Calculated properties

Pa2ZrSe6 [C2/m] | r2SCAN+rVV10 | sizes of spin moments (with spin-orbit coupling, Pa) 0.77 μB
Heusler SnCrRu2 | r²SCAN | sizes of spin moments (with spin-orbit coupling, Cr) 2.57 μB
PtCoMo2 [Pmm2, no. 25] | r²SCAN | sizes of spin moments (with spin-orbit coupling, Co) 1.50 μB
PuBiSr2O6 [C2/m, no. 12] | r²SCAN | sizes of spin moments (with spin-orbit coupling, Pu) 2.59 μB
RhVTa2 [P4/mmm, no. 123] | r²SCAN | sizes of spin moments (with spin-orbit coupling, V) 0.36 μB | net spin moment (with spin-orbit coupling) 0.30 μB per formula unit
PuSr2K3O6 [C2/m, no. 12] | r2SCAN+U | sizes of spin moments (with spin-orbit coupling, Pu) 2.64 μB | net spin moment (with spin-orbit coupling) 2.84 μB per formula unit
Cs2PuBr4 [I4/mmm] | r2SCAN+rVV10 | sizes of spin moments (with spin-orbit coupling, Pu) 5.24 μB | net spin moment (with spin-orbit coupling) 5.88 μB per formula unit
NbRhIrZn [F-43m] | r²SCAN | sizes of spin moments (with spin-orbit coupling, Rh) 0.38 μB | sizes of spin moments (with spin-orbit coupling, Ir) 0.18 μB | net spin moment (with spin-orbit coupling) 0.67 μB per formula unit